Computed values

According to LAK, cubic InFeRuNb [F-43m, #216] (+1.5% biaxial strain parallel to (001)) has a volume of 16 Å³/atom.
According to r²SCAN, Ca2Cu3GaAl4 [P-4m2] has a volume of 18 Å³/atom.
At the r²SCAN level, monoclinic Si5Ge6C [Pm, #6] (at 1.5 GPa) shows a volume of 19 Å³/atom.
According to PBEsol, VNbO4 [Pbcn] has a volume of 11 Å³/atom.